First-principles data

Task: estimate the DFT-r2SCAN result for Ta2MgO6 (Pbcn, No. 60).
Answer: E above hull 0.0 meV atom⁻¹, cohesive energy 6.99 eV per atom, density ρ 7.84 g/cm3 and SOC-corrected formation energy -3.137 eV per atom

Task: estimate the DFT-r2SCAN result for Mg2K2PoO6 (C2/m, No. 12).
Answer: E above hull 0.0 meV atom⁻¹, cohesive energy 4.11 eV per atom, density ρ 4.49 g/cm3 and SOC-corrected formation energy -1.835 eV per atom

Task: estimate the DFT-r2SCAN result for GdBaSi4N7 (P6_3mc, No. 186).
Answer: E above hull 10 meV atom⁻¹, cohesive energy 5.91 eV per atom and density ρ 5.27 g/cm3

Q: What does r2SCAN+rVV10 give for Ga2ZrF6 (C2/m)?
A: The E above hull is 177 meV atom⁻¹, the cohesive energy is 4.90 eV per atom and the density ρ is 3.71 g/cm3.

Task: estimate the DFT-r2SCAN result for ZnCu2CaBa2O6 (P4/mmm, No. 123).
Answer: E above hull 59 meV atom⁻¹, cohesive energy 4.70 eV per atom and density ρ 5.40 g/cm3

Q: What does DFT-r2SCAN give for PdCs2Cl2F4 (I4/mmm, No. 139)?
A: The E above hull is 21 meV atom⁻¹, the cohesive energy is 3.32 eV per atom and the density ρ is 4.22 g/cm3.

Task: estimate the r2SCAN+U result for UKSi2O7 (P4/mbm, No. 127).
Answer: E above hull 0.0 meV atom⁻¹ and density ρ 4.22 g/cm3

Q: What does r2SCAN+rVV10 give for LiTeO2Cl (P2_1/m, No. 11)?
A: The E above hull is 82 meV atom⁻¹, the cohesive energy is 3.67 eV per atom, the density ρ is 3.95 g/cm3 and the SOC-corrected formation energy is -1.430 eV per atom.

Q: What does r2SCAN+rVV10 give for UCu2Cs2Se4 (C2/m, No. 12)?
A: The E above hull is 0.0 meV atom⁻¹, the cohesive energy is 4.15 eV per atom and the density ρ is 6.36 g/cm3.

Q: What does r2SCAN+rVV10 give for SmNd2Tl3Se6 (C2/m, No. 12) (remark: 4f levels left out)?
A: The E above hull is 0.0 meV atom⁻¹, the density ρ is 7.01 g/cm3 and the SOC-corrected formation energy is -1.555 eV per atom.

Task: estimate the r2SCAN+U result for SnNiCuO4 (Imma, No. 74).
Answer: E above hull 102 meV atom⁻¹, density ρ 6.36 g/cm3 and SOC-corrected formation energy -1.332 eV per atom

Q: What does r2SCAN+rVV10 give for Rh3Ba8O (R-3m, No. 166)?
A: The E above hull is 44 meV atom⁻¹, the cohesive energy is 3.76 eV per atom and the density ρ is 4.98 g/cm3.